We ran r²SCAN+rVV10 on face-centered cubic Pd(110) covered by pyrochlore-type La2Zr2O7(110) (remark: this method missed its lab check) and found that its film-normal component of the film material's bulk static dielectric tensor is 28.1 and its bulk ε∞ of the film material along the surface normal is 4.48.
We ran r²SCAN+rVV10 on Fm-3m BaF2(110) on P63/mmc Ru(10-10) (remark: this method missed its lab check) and found that its film-normal component of the film material's bulk static dielectric tensor is 7.33 and its bulk ε∞ of the film material along the surface normal is 2.30.